Simulation summary

crystal	symmetry	theory	result
ZrSe5	Cmcm	r2SCAN+D3(BJ)-ATM+SOC	unit cell volume 635.8 Å³; number of atoms in the cell 24
tetragonal W₂AlSb₃	#115	MACE-MPA-0 (machine-learned potential)	unit cell volume 116.5 Å³; number of formula units Z 1; volume per atom 19.42 Å³
La2Pd2Zn	C2/m	HSE12	unit cell volume 231.7 Å³; number of atoms in the cell 10
orthorhombic In	#63	r2SCAN	conventional cell volume 106.3 Å³; number of atoms in the cell 4
orthorhombic Ta₂NbVO₁₀	#38	PET-MAD-S 1.6 (machine-learned potential)	unit cell volume 456.1 Å³; number of formula units Z 2
trigonal InBSb₂	#156	revPBE	cell volume V 108.6 Å³; number of formula units Z 1
IrNi4	I4/m	PBEsol	volume of the unit cell 111.3 Å³; number of formula units Z 2; volume per atom 11.13 Å³
monoclinic Zn₂GaPN₄	#6	r2SCAN	unit cell volume 341.1 Å³; number of formula units Z 4
vacancy-ordered double perovskite Cs₂TeI₆	-	revTPSS	unit cell volume 1687 Å³; number of formula units Z 4
Ta3N5	Cmcm	PBEsol	cell volume V 405.6 Å³; number of atoms in the cell 32
La2HfSn2	Immm	SevenNet-l3i5 (machine-learned potential)	unit cell volume 305.6 Å³; number of atoms in the cell 10
KNa2Au3H9	I4/mmm	r2SCAN	unit-cell volume 744.0 Å³; number of formula units Z 4; volume per atom 12.40 Å³